Simulation summary

RhNiP [P4/nmm, no. 129]; r2SCAN; phonon energy below which half of the resistivity at 77 K lies: 12 meV
Ti5S4 [I4/m, no. 87]; r2SCAN; phonon energy below which half of the resistivity at 77 K lies: 20 meV
NiHf2 [I4/mcm, no. 140]; PBEsol+SOC; phonon energy below which half of the resistivity at 77 K lies: 10 meV
In4Sb3Se [I-42m, no. 121]; PBEsol+SOC; phonon energy below which half of the resistivity at 77 K lies: 4.6 meV